Simulation summary

We ran SevenNet-l3i5 (machine-learned potential) on barium sulfide (P6_3/mmc) and found that its volume of the conventional unit cell (Z = 2) is 133.2 Å³.
We ran AM05 on AgSe (C2/m) and found that its volume of the conventional unit cell is 170.8 Å³, its number of formula units Z is 4 and its volume per atom is 21.35 Å³.
We ran r²SCAN on PdBe5 (F-43m) and found that its unit cell volume is 213.4 Å³ and its number of formula units Z is 4.
We ran r²SCAN+rVV10 on AgBi2Te4 (P-3m1) and found that its unit cell volume (Z = 2) is 456.4 Å³ and its volume per atom is 32.60 Å³.
We ran MACE-MPA-0 (machine-learned potential) on PbTaO3 (Pm-3m) and found that its unit cell volume is 68.63 Å³, its number of atoms in the cell is 5 and its volume per atom is 13.73 Å³.
We ran LDA on Sr2PdAl2Ga (P-6m2) and found that its unit cell volume (Z = 1) is 145.8 Å³ and its volume per atom is 24.31 Å³.
When Zr4Ir3PtGa2Al2 (Imm2) is calculated with PET-OMAD-S (machine-learned potential), the cell volume (24 atoms) is 406.9 Å³ and the volume per atom is 16.95 Å³.
We ran GGA-PBE on wurtzite indium arsenide and found that its cell volume V (Z = 2) is 118.4 Å³ and its volume per atom is 29.61 Å³.